DFT results

r²SCAN predicts that RbSr2RuO5 (Immm) has an energy above the convex hull of 0.0 meV/atom, a cohesion energy of 4.94 eV per atom and a density of 5.30 g cm⁻³.
r²SCAN predicts that BaCd2O3 (Pmmn, No. 59) has an electron effective mass along b of 0.26 m_e, an electron effective mass along c of 0.30 m_e and an electron effective mass along [100] of 0.31 m_e.